Calculated properties

beryllium iridium zinc oxide (Be₂IrZnO₆) (R-3, #148)
functional: MACE-MPA-0 (machine-learned potential)
minimum optical phonon frequency ω_min at the Γ point (imaginary modes negative): 139.5 cm^-1

Cu-Au-Ag compound Cu₂Au₂Ag (C2/c, #15)
functional: r2SCAN+rVV10+SOC
E_form: -0.01 eV atom⁻¹

Ba₂BN₂F (Pnma, #62), holes
functional: HSE06 with spin–orbit coupling
600 K Seebeck coefficient when doped to 1e+18 carriers per cubic centimeter: 710 μV/K
600 K Seebeck coefficient when doped to 1e+19 carriers per cubic centimeter: 512 μV/K
600 K Seebeck coefficient when doped to 1e+20 carriers per cubic centimeter: 318 μV/K
600 K Seebeck coefficient when doped to 1e+21 carriers per cubic centimeter: 145 μV/K

Y3C2 (P-3m1), orbitals: C Y
functional: r2SCAN+D4
monolayer ionization potential: 3.73 eV
vacuum level difference across the freestanding monolayer: 0.00 eV
theoretical band gap shift of the free-standing single layer relative to the bulk: 0.00 eV
2D magnetization M_2D of a freestanding layer: 0 μB per nm²
exfoliation energy: 84.1 meV Å⁻²

Cs₂Ti(BO₃)₂ (R-3m, #166)
functional: DFT-r2SCAN
m* of holes parallel to the (001) plane: 1.1 m₀

Ca3TaO6 (C2/m)
functional: DFT-r2SCAN
theoretical fundamental gap including spin–orbit effects: 0.00 eV

HfCoBC (P4/nmm, #129)
functional: r2SCAN with spin–orbit coupling
m_L(Co) with spins along the c direction: 0.008 μB
orbital moment per Co atom (M ∥ a): 0.012 μB

aluminum hafnium niobium oxide (AlHf₂NbO₈) (I-4m2, #119), -1.6% biaxial strain parallel to (001)
functional: DFT-r2SCAN
lowest photon energy hν with α ≥ 10 μm⁻¹: 4.413 eV
589 nm reflectivity: 13.46 %
refractive index at a wavelength of 589 nm: 2.159
extinction coefficient k at 589 nm: 0.000
refractive index at a wavelength of 193 nm: 2.656
extinction coefficient k at 193 nm: 0.720

ScMgPt2Al2 (P-3m1)
functional: DFT-r2SCAN
spectral width of the indefinite-permittivity range: 0.00 eV
avg. Im ε_inter for λ from 800 to 2500 nm: 30

Cr-Co compound CrCo₂ (Immm, #71)
functional: DFT-r2SCAN
remark: doubtful
V/N: 11.1 Å^3/atom

C4H26B14N4O26 (P-1)
functional: r2SCAN+rVV10
E_form: -1.55 eV atom⁻¹

indium bismuth sulfide (InBiS₂) (C2/m, #12), external pressure of 8 GPa
functional: DFT-r2SCAN
density of electronic states g(E) within roughly 0.4 eV on either side of the Fermi level: 0.119 states/eV per atom
ω_max(Γ) of the simulation cell: 371.0 cm^-1

Ba5Bi2O2 (P4/mmm), electrons
functional: r2SCAN with spin–orbit coupling
remark: The undoped crystal's own electrons and holes change the coefficient by 10 μV/K or more up to 10¹⁸ per cm³ at 300 K, up to 10¹⁹ at 600 K and up to 10²⁰ at 900 K, and the second set's often at heavier doping and lower temperature too. Those values, of which some even have their sign reversed, hang on the gap, and on giving electrons and holes the same relaxation time. r2SCAN usually makes a gap too narrow. HSE06 gives these bands a gap of 0.16 eV
600 K Seebeck coefficient when doped to 1e+18 carriers per cubic centimeter: -6 μV/K
600 K Seebeck coefficient when doped to 1e+19 carriers per cubic centimeter: -115 μV/K
600 K Seebeck coefficient when doped to 1e+20 carriers per cubic centimeter: -92 μV/K

In₂AsP (110) covered by HfSi
functional: DFT-r2SCAN
interfacial energy: 0.69 J m-2

I4/mmm BaO2(001) on P2/c GdTaO4(001)
functional: r2SCAN+rVV10
interfacial work of separation: 0.956 J m-2
closest atomic contact across the interface: 2.47 Å
dipole-induced potential shift at the interface: -1.61 eV

La5Pd2In (I4/mcm)
functional: DFT-r2SCAN
EFG V_zz (Pd): -5.22 ×10²¹ V/m²
modulus of the palladium nuclear quadrupole coupling e²Qq/h: 83.3 MHz
highest NQR transition frequency for Pd: 25.0 MHz
EFG V_zz (In): -2.61 ×10²¹ V/m²
electric field gradient asymmetry η at the indium nucleus: 0.00

sodium manganese indium oxide (Na₃MnIn₃O₈) (R-3m, #166)
functional: r2SCAN+U
E_form: -1.93 eV atom⁻¹

K₃OsO₄(OH)₂ (P2₁/m, #11), 189Os Mössbauer effect
functional: DFT-r2SCAN
Os Mössbauer isomer shift with respect to the ¹⁸⁹Ir source: -2.02 mm/s

barium cerium sulfide (Ba₄CeS₆) (R-3c, #167)
functional: r2SCAN+rVV10
E above hull: 0.0 meV per atom
cohesion energy: 5.25 eV atom⁻¹
mass per unit volume: 4.48 g/cc

Y₃RhPt₂InSn₂ (Amm2, #38)
functional: DFT-r2SCAN
L* value: 75
a*: -1
CIE b*: 0.00
chroma C*: 1

niobium vanadium oxide (NbV₂O₆) (P1, #1), T/K = 600
functional: r2SCAN+U
wavenumber below which vibrational modes carry 50% of the heat current: 80 cm^-1
wavenumber below which vibrational modes carry 90% of the heat current: 292 cm^-1

La(OH)Br₂ (P2₁/m, #11)
functional: r2SCAN+rVV10
EFG V_zz (La): -22.3 ×10²¹ V/m²
electric field gradient asymmetry η at the lanthanum nucleus: 0.24
modulus of the lanthanum nuclear quadrupole coupling e²Qq/h: 111 MHz
highest NQR transition frequency for La: 23.7 MHz
EFG V_zz (O): 11.4 ×10²¹ V/m²
electric field gradient asymmetry η at the oxygen nucleus: 0.41

rubidium sodium lanthanum chloride (RbNa₂LaCl₆) (R3, #146)
functional: r2SCAN+rVV10
E above hull: 66 meV per atom
cohesion energy: 3.94 eV atom⁻¹
mass per unit volume: 2.76 g/cc

platinum nickel aluminum germanide (Pt₂Ni₄AlGe₅) (I4/mmm, #139)
functional: DFT-r2SCAN
E_form: -0.09 eV atom⁻¹